Crystal & Symmetry & Method & C44 [GPa] & C55 [GPa] & C66 [GPa] & C15 [GPa] & C25 [GPa] & C35 [GPa] \\
\hline
FePdP6 & C2/m & r2SCAN & 106 & 111 & 105 & 8.7 & -0.5 & -8.6 \\